Simulation summary

When Li4Cl3F (Pm-3m, No. 221) is calculated with LDA, the volume of the conventional unit cell is 111.0 Å³, the number of formula units Z is 1 and the volume per atom is 13.88 Å³.

We ran RPBE on MgCd4Se2Te3 (I-4m2) and found that its volume of the conventional unit cell is 690.4 Å³, its number of atoms in the cell is 20 and its volume per atom is 34.52 Å³.

We ran OFR2 on monoclinic gallium(III) sulfide (Cc, No. 9) and found that its volume of the conventional unit cell (20 atoms) is 428.4 Å³.

When Ta2Co (I4/mcm, No. 140) is calculated with MACE-MPA-0 (machine-learned potential), the volume of the conventional unit cell (Z = 4) is 187.5 Å³.

When Mo2PtAg (Pmm2, No. 25) is calculated with LDA, the volume of the conventional unit cell (4 atoms) is 59.94 Å³ and the volume per atom is 14.98 Å³.

When WHf2SiO8 (P2, No. 3) is calculated with PBE, the volume of the conventional unit cell is 131.3 Å³ and the number of atoms in the cell is 12.

We ran r2SCAN on Mg2NbPd3 (P4/mmm, No. 123) and found that its volume of the conventional unit cell (Z = 1) is 94.45 Å³.

We ran PBE0 on orthorhombic GeS2 (Fdd2) (remark: it relaxed far from the starting structure) and found that its volume of the conventional unit cell is 2075 Å³, its number of atoms in the cell is 72 and its volume per atom is 28.82 Å³.